Simulation summary

Within r2SCAN, a crystal of ZnO grown under hydrogen at 10^−0.5 bar, anion share 0.9 and a temperature of 700 °C, with nitrogen doping of 10^18.3 per cm³ (remark: hydrogen from H2 or its compound with the anion, whichever gives it the lower chemical potential) is found to have an electron chemical potential at room temperature of 1.17 eV, an acceptor binding energy of 0.627 eV and a thermodynamic supersaturation of 2.17 eV.